According to r2SCAN+U, Na2YVF8 (space group Cmmm) has a d_NN(V–F) of 1.89 Å, a d_NN(Y–F) of 2.12 Å and a d_NN(Na–F) of 2.25 Å.
According to r2SCAN, Tb3FeAlS7 (space group P63) has a d_NN(Al–S) of 2.23 Å, a d_NN(Fe–S) of 2.48 Å and a d_NN(Tb–S) of 2.76 Å.
According to r2SCAN, PbYCuSe3 (space group Cmcm) has a d_NN(Cu–Se) of 2.44 Å, a d_NN(Y–Se) of 2.86 Å and a d_NN(Pb–Se) of 3.13 Å.
At the r2SCAN+rVV10 level, BaSr5Te6 (space group C2/m) shows a d_NN(Sr–Te) of 3.30 Å and a d_NN(Ba–Te) of 3.43 Å.
At the r2SCAN level, Ca(AsF6)2 (space group I-42d) shows a d_NN(As–F) of 1.69 Å and a d_NN(Ca–F) of 2.30 Å.
At the r2SCAN level, Pd8In2Se (space group Immm) shows a d_NN(Pd–Se) of 2.42 Å, a d_NN(Pd–In) of 2.75 Å and a d_NN(Pd–Pd) of 2.77 Å.
At the r2SCAN level, HfZrSn (space group P-62m) shows a d_NN(Hf–Sn) of 2.80 Å and a d_NN(Zr–Sn) of 3.07 Å.
At the r2SCAN level, Sc4P3 (space group I-43d) shows a d_NN(Sc–P) of 2.61 Å.